Calculated properties

We ran HSE06+D3 on monoclinic In3GaTe4 [Cm, #8] and found that its cell volume V is 559.4 Å³, its number of formula units Z is 2 and its volume per atom is 34.96 Å³.
When orthorhombic BaMgScF7 [Amm2, #38] is calculated with r2SCAN meta-GGA, the cell volume V is 272.4 Å³ and the number of formula units Z is 2.
When trigonal LiAgI2 [P3m1, #156] is calculated with r2SCAN+rVV10, the cell volume V is 134.0 Å³ and the number of atoms in the cell is 4.
We ran r2SCAN meta-GGA on tetragonal Cs2AsOF5 [I4mm, #107] and found that its cell volume V is 368.2 Å³ and its number of atoms in the cell is 18.
We ran r2SCAN meta-GGA on monoclinic Y6Pt3Al2Ga [C2, #5] and found that its cell volume V (Z = 2) is 557.1 Å³.
We ran DFT (PBEsol) on tetragonal WTeMo2O12 [P4, #75] and found that its cell volume V (16 atoms) is 211.4 Å³ and its volume per atom is 13.21 Å³.
When RbAgIn2O4 [P-3m1] is calculated with r2SCAN meta-GGA, the cell volume V (8 atoms) is 121.3 Å³ and the volume per atom is 15.16 Å³.
We ran TPSS on cubic PdAu [Pm-3m, #221] and found that its cell volume V is 32.39 Å³ and its number of formula units Z is 1.
We ran r2SCAN+rVV10 on triclinic Sn2(SO4)3 [P-1, #2] and found that its cell volume V is 449.5 Å³, its number of atoms in the cell is 34 and its volume per atom is 13.22 Å³.
We ran r2SCAN meta-GGA on Ac3Os [P6322] and found that its cell volume V (8 atoms) is 320.7 Å³.
When KTlO [C2/m] is calculated with optB86b-vdW, the cell volume V (12 atoms) is 278.2 Å³ and the volume per atom is 23.18 Å³.
When rhombohedral GdTlSe2 [R-3m, #166] is calculated with r2SCAN meta-GGA, the cell volume V (hexagonal axes, Z = 3) is 356.3 Å³.
We ran r2SCAN+U on CuMoO4-III and found that its cell volume V (Z = 2) is 133.9 Å³.
When orthorhombic CrPd3Cu2 [Cmmm, #65] is calculated with r2SCAN meta-GGA, the cell volume V (24 atoms) is 328.6 Å³.
When C14 ZrMn2 [P63/mmc, #194] is calculated with BEEF-vdW, the cell volume V (12 atoms) is 178.1 Å³.
When tetragonal Mg3Zr4Al [P4/mmm, #123] is calculated with HSE06 hybrid DFT, the cell volume V is 167.9 Å³ and the number of formula units Z is 1.
When orthorhombic CoNiCuAl3 [Amm2, #38] is calculated with AM05, the cell volume V (Z = 2) is 143.1 Å³ and the volume per atom is 11.92 Å³.
We ran DFT (PBEsol) on Ni3In2Ge [P6/mmm] and found that its cell volume V (6 atoms) is 94.96 Å³ and its volume per atom is 15.83 Å³.
We ran PET-OMat-S (machine-learned potential) on Mn2AuCuN [P4/mmm] and found that its cell volume V is 61.86 Å³, its number of atoms in the cell is 5 and its volume per atom is 12.37 Å³.
When orthorhombic ZnV2O6 [Amm2, #38] is calculated with WC, the cell volume V is 266.4 Å³, the number of formula units Z is 2 and the volume per atom is 14.80 Å³.
When triclinic K3TaSe6 [P1, #1] is calculated with DFT (PBEsol), the cell volume V (20 atoms) is 623.6 Å³.
We ran revPBE on L12 TiNi3 [Pm-3m] and found that its cell volume V (Z = 1) is 47.88 Å³.
We ran r2SCAN meta-GGA on hexagonal TbNb6Sn6 [P6/mmm, #191] and found that its cell volume V is 278.1 Å³, its number of formula units Z is 1 and its volume per atom is 21.39 Å³.
When trigonal CsRbTeF6 [P3, #143] is calculated with r2SCAN meta-GGA, the cell volume V is 169.0 Å³ and the number of atoms in the cell is 9.
When T1-Mo5Si3 is calculated with AM05, the cell volume V is 447.0 Å³ and the number of atoms in the cell is 32.
We ran r2SCAN meta-GGA on rhombohedral MgTiF6 [R-3, #148] and found that its cell volume V (hexagonal axes, 24 atoms) is 317.1 Å³.
When hexagonal HfSiC2 [P63mc, #186] is calculated with r2SCAN meta-GGA, the cell volume V is 105.0 Å³ and the number of formula units Z is 2.
When tetragonal Cu2FeGeS4 [I-42m, #121] is calculated with SevenNet-0 (machine-learned potential) (remark: not the ground state), the cell volume V is 300.0 Å³ and the number of atoms in the cell is 16.
When rhombohedral ScSbSi2Se6 [R3, #146] is calculated with r2SCAN+rVV10, the cell volume V (hexagonal axes, Z = 3) is 764.1 Å³.
We ran r2SCAN+rVV10 on LaCBr [C2/m] and found that its cell volume V is 301.9 Å³, its number of atoms in the cell is 12 and its volume per atom is 25.16 Å³.
We ran r2SCAN+SOC on cubic UNi5 [F-43m, #216] and found that its cell volume V (24 atoms) is 300.0 Å³ and its volume per atom is 12.50 Å³.
When fergusonite YNbO4 is calculated with r2SCAN meta-GGA, the cell volume V is 295.4 Å³ and the number of formula units Z is 4.